Simulation summary

r²SCAN+U run on Ba2YWO6 (barium yttrium tungsten oxide) in C2/m finished: 5p-projected electron count per Ba site in the occupied bands = 5.9, VBM-referenced center of mass of the occupied Ba 5p partial DOS = -12.98 eV, 4d-projected electron count per Y site in the occupied bands = 1.3, VBM-referenced center of mass of the occupied Y 4d partial DOS = -4.55 eV, 5d-projected electron count per W site in the occupied bands = 3.2, VBM-referenced center of mass of the occupied W 5d partial DOS = -5.28 eV
HSE06 run on NiTi2O5 in Cmcm (remark: with a line 76% as strong at 607 cm⁻¹) finished: ω of the strongest Raman mode in HSE06 = 185 cm^-1
r2SCAN run on MgAg4Au5 intermetallic in P4/mmm finished: bare conduction-electron plasma energy E_p = 7.42 eV, minimum unscreened plasma energy over polarizations = 7.18 eV, plasmonic quality factor −ε_1/ε_2 at 633 nm = 2.8, solar absorptance α_s (opaque) = 18 %, luminous transmittance of a 10 nm thick film = 46 %, width of the hyperbolic frequency range = 0.00 eV
r²SCAN+U run on Li2AgNiF6 (lithium silver nickel fluoride) in P1 finished: average electron effective mass = 3.70 m0
r²SCAN with spin–orbit coupling run on Ag2GeHgS2Se2 in C2 finished: spin splitting of the valence band = 22 meV, k-linear spin-splitting coefficient of the valence band = 0.90 eV Å, CB spin splitting = 0.00 meV, SOC-induced spin-splitting parameter α (conduction band) = 0.27 eV Å
r2SCAN run on potassium selenate tellurate (K2(H6TeO6)(SeO4)) in C2/c finished: compression modulus = 26 GPa
HSE06 run on BeS1−xSex (x = 0.108) in F-43m, random solid solution finished: calculated VBM–CBM gap = 3.95 eV
r2SCAN run on Pd4PtAu3 intermetallic in I4/mmm finished: bulk resistivity times mean free path along the axis where the product is largest = 12.4 ×10⁻¹⁶ Ω m², degree of spin polarization of the current = 20 %
r²SCAN+U shifted to the HSE06 gap run on Zn2Mn9O13 (zinc manganese oxide) in P-1 finished: RI (long-wavelength limit) = 2.49, high-frequency relative permittivity = 6.21, RI at 589 nm = 2.00, birefringence Δn at long wavelengths = 0.720, birefringence at a wavelength of 589 nm = 0.649, direct absorption onset at α = 1 μm⁻¹ = 1.21 eV
r²SCAN with spin–orbit coupling run on ScCoSb in P-62m finished: magnetocrystalline anisotropy constant = -0.41 MJ/m³, E_MAE = -0.14 meV per magnetic atom
HSE06 run on NaPrTe2 in Fd-3m, Zr on Pr's site (remark: further charges may be stable; 4f levels left out) finished: (+/0) donor level above the valence band = 1.38 eV, (+/0) donor level below the conduction band = 0.24 eV
r2SCAN run on Mn2Zn intermetallic in Cmcm finished: bulk resistivity times mean free path along the axis where the product is largest = 24.8 ×10⁻¹⁶ Ω m²
r2SCAN run on Zn2Si (zinc silicide) in Fm-3m, +2% equibiaxial strain in (001) finished: lowest zone-center optical phonon frequency (negative if imaginary) = 125.7 cm^-1
r2SCAN run on SrAu8Al4 intermetallic in I4/mmm finished: compression modulus = 111 GPa
r²SCAN+rVV10 run on cubic boron phosphide, (111) surface (remark: may be polar) finished: γ_surf = 2.94 J m-2
r²SCAN+rVV10 shifted to the HSE06 gap run on Ca2MnTe3 in Cmcm finished: RI (long-wavelength limit) = 2.58, high-frequency relative permittivity = 6.67, RI at 589 nm = 2.85, birefringence Δn at long wavelengths = 0.030, birefringence at a wavelength of 589 nm = 0.022, direct absorption onset at α = 1 μm⁻¹ = 2.69 eV